DFT results

Al3CoZr3Si2 (space group P-62m, #189)
functional: r²SCAN
incompressibility: 136 GPa

Mn3FeIr2 (space group Imma), (116) surface
functional: r²SCAN
E_vac − EF: 4.78 eV

Al3Ir2Fe (space group P4/mmm, #123)
functional: HSE06
max. atomic spin moment ms: 0.076 μ_B

Rb2SeOF4 (space group Cmcm)
functional: r²SCAN
electron effective mass along [100]: 1.6 mₑ
electron effective mass along the c axis: 4.7 mₑ
effective electron mass in the b direction: 22 mₑ

Rb3Cu2MgF9 (space group Cmcm)
functional: r²SCAN
volumetric mass density: 4.66 g/cm³
energy relative to competing phases: 21 meV atom⁻¹
cohesive energy: 4.06 eV atom⁻¹

PtCo4Ir2 (space group Imm2, #44), (100) surface, 6.5 Å film
functional: PBEsol
remark: doubtful
net magnetic moment μ: 1.04 Bohr magnetons per atom

UBa2Na2O2S4 (space group P-1, #2), substitutional F impurity at the S site (F(S)), site 2i at 0.32 0.66 0.82
functional: DD-RSH-CAM
ε(+/0) − Ev: 1.13 eV
Ec − ε(+/0): 2.53 eV

EuCs2Cl4 (space group I4/mmm, #139)
functional: r2SCAN + spin-orbit coupling
local orbital moment on Eu for spin quantisation along the a axis: -0.010 μ_B

Sr3NaSiS3 (space group P-42m, #111)
functional: r²SCAN
volumetric mass density: 3.16 g/cm³
energy relative to competing phases: 53 meV atom⁻¹
cohesive energy: 4.31 eV atom⁻¹

Hf4SiC2As (space group P-6m2, #187)
functional: PET-OMat-S (machine-learned potential)
cell volume per atom: 15.8 A^3/atom

RhYSi (space group P4/nmm, #129)
functional: r²SCAN
wavenumber of the lowest-lying optical phonon at the Brillouin zone centre (negative if imaginary): 130.9 cm^-1

ScOBr/CdPSe3 bilayer
functional: r2SCAN+rVV10 with HSE06 band edges
CBO (ScOBr relative to CdPSe3): 0.573 eV

PdMgCuF6 (space group P42nm, #102)
functional: r2SCAN+U
Cu–F nearest-neighbor distance: 1.94 angstrom
Mg–F nearest-neighbor distance: 1.96 angstrom
Pd–F nearest-neighbor distance: 2.11 angstrom

SnGaPd4Sc2 (space group R-3m, #166)
functional: r²SCAN
ρλ product along the least favorable axis: 14.5 ×10⁻¹⁶ Ω m²

Zn6Au6Hf (space group P6/mmm, #191)
functional: r²SCAN
shear modulus of elasticity: 38.5 GPa
E: 104 GPa
Poisson's ratio σ: 0.35
volumetric mass density: 13.9 g/cm³
hydrostatic bulk modulus: 117 GPa
universal anisotropy: 0.58

Rh3Mg2In (space group P4/mmm)
functional: PBEsol
mean density of states in a window of roughly ±0.2 eV centred on EF: 0.417 states/eV per atom
VRH shear modulus G: 72.86 GPa
Hill-averaged Young's modulus: 186.5 GPa
C11: 211.9 GPa
C12: 105.9 GPa
C13: 104.6 GPa

V5KSe8 (space group Cm, #8)
functional: r²SCAN
ratio of bulk to shear moduli (K/G): 1.74
vl: 4.35 km/s
transverse acoustic velocity: 2.48 km/s
Debye-averaged speed of sound: 2.76 km/s
TD: 296 K
theoretical minimum κL: 0.67 W/(m·K)

Ti5Fe11O24 (space group P1, #1)
functional: r2SCAN+U
electron effective mass along an axis tilted 5 degrees from [01−1]: 18 mₑ
effective mass of electrons at an angle of 20° to the normal of the (100) plane: 40 mₑ

W8Cr (space group I4/mmm)
functional: r²SCAN
remark: metallic, and in good metals electrons carry most of the heat
ratio of bulk to shear moduli (K/G): 2.00
vl: 5.35 km/s
transverse acoustic velocity: 2.93 km/s
Debye-averaged speed of sound: 3.27 km/s
TD: 390 K
theoretical minimum κL: 1.0 W/(m·K)

MoPt2 (space group I4/mmm)
functional: optB88-vdW
mean density of states in a window of roughly ±0.4 eV centred on EF: 0.757 states/eV per atom

Ba3ZrTa2O9 (space group P4/mmm), neutral O vacancy (site 3 of 4), 30-atom cell
functional: WC
mean density of states in a window of roughly ±0.4 eV centred on EF: 0.283 states/eV per atom

Al2MgSe4 (space group R-3m, #166), isolated sheet, 2 layers
functional: r2SCAN+D3(BJ)
average electron effective mass: 0.18 mₑ

Ca4Pt (space group Cmce)
functional: r2SCAN+rVV10
theoretical Eg: 0.00 eV

In5AuSe8 (space group P-42m, #111)
functional: r2SCAN+rVV10
m* of holes parallel to the (001) plane: 1.0 mₑ
mh* (∥ c): 20 mₑ